compound  symmetry  functional  site-projected magnetic moment of Ir [Bohr magnetons]
hexagonal ZrIrP  P-62m  r2SCAN  0.07